r2SCAN predicts that orthorhombic strontium monouranate has a mass density of 7.22 g/cm3, an energy above the convex hull of competing phases of 19 meV/atom and an E_coh per atom of 6.54 eV per atom.
r2SCAN predicts that AlMo₃Ge₃Si₂ [P1] has a mass density of 7.55 g/cm3, an energy above the convex hull of competing phases of 39 meV/atom, an E_coh per atom of 4.86 eV per atom and an electronic DOS g(EF) of 0.32 per eV per atom.
r2SCAN gives PbMgCa [Pnma] a mass density of 5.44 g/cm3, an energy above the convex hull of competing phases of -88 meV/atom, an E_coh per atom of 2.78 eV per atom and an electronic DOS g(EF) of 0.04 per eV per atom.
r²SCAN+rVV10 gives Pt₂KS₃ [R3̄m] a mass density of 6.46 g/cm3, an energy above the convex hull of competing phases of -33 meV/atom and an E_coh per atom of 4.51 eV per atom. Measurements on Pt2KS3 (phase not stated) find a density of 6.44 g/cm³ (288 K).
r²SCAN+rVV10 gives CsMgAlF6 [Imma] a mass density of 3.96 g/cm3, an energy above the convex hull of competing phases of -43 meV/atom and an E_coh per atom of 5.10 eV per atom.
r2SCAN predicts that BiNi₆Sc₁₂ [Im3̄] has a mass density of 4.92 g/cm3, an energy above the convex hull of competing phases of 8 meV/atom, an E_coh per atom of 4.55 eV per atom and an electronic DOS g(EF) of 1.05 per eV per atom.
r2SCAN gives AuPt₅RhNi₂₅Ge₃₀BAs [Pm] a mass density of 9.35 g/cm3, an energy above the convex hull of competing phases of 38 meV/atom, an E_coh per atom of 4.63 eV per atom and an electronic DOS g(EF) of 0.28 per eV per atom.
r²SCAN+rVV10 gives melt-quenched amorphous As₀.₁Te₀.₉ (remark: a learned potential made the glass) a ρ of 5.66 g/cm3.
r²SCAN+rVV10 gives amorphous Si84Mg10P6 oxide (remark: a learned potential made the glass) a ρ of 2.32 g/cm3.
r²SCAN+rVV10 gives YAu2InSe5 [P21/m] a mass density of 7.17 g/cm3, an energy above the convex hull of competing phases of 30 meV/atom and an E_coh per atom of 3.93 eV per atom.
r2SCAN gives Sn₇Rh₂Ca₃ [Cmmm] a mass density of 6.37 g/cm3.
r²SCAN+rVV10 predicts that MoSiO₅ [P4/n] has a mass density of 4.11 g/cm3, an energy above the convex hull of competing phases of 30 meV/atom and an E_coh per atom of 6.06 eV per atom.
r²SCAN+rVV10 predicts that Cu₄TiAs₂P₂ [R3̄m] has a mass density of 6.00 g/cm3, an E_coh per atom of 4.15 eV per atom and an electronic DOS g(EF) of 0.219 per eV per atom.
r2SCAN gives LiGeTe₂ [P1̄] a mass density of 4.74 g/cm3, an energy above the convex hull of competing phases of -14 meV/atom and an E_coh per atom of 3.00 eV per atom. As measured, LiGeTe2 (triclinic) has a density of 4.9 g/cm³ (X-ray density).
r2SCAN predicts that SnTl₂I₆ [Fm3̄m] has a mass density of 5.72 g/cm3, an energy above the convex hull of competing phases of 51 meV/atom and an E_coh per atom of 2.18 eV per atom.
r²SCAN+rVV10 predicts that AlCsS₂ [C2/c] has a mass density of 3.36 g/cm3, an energy above the convex hull of competing phases of -74 meV/atom and an E_coh per atom of 4.23 eV per atom.